Computed values

Task: estimate the r²SCAN result for monoclinic MgTi2B6 (C2/m, No. 12).
Answer: cell volume V (Z = 4) 316.8 Å³ and volume per atom 8.800 Å³

Task: estimate the SevenNet-l3i5 (machine-learned potential) result for orthorhombic HfTi3O8 (Cmmm, No. 65).
Answer: cell volume V 268.6 Å³, number of formula units Z 2 and volume per atom 11.19 Å³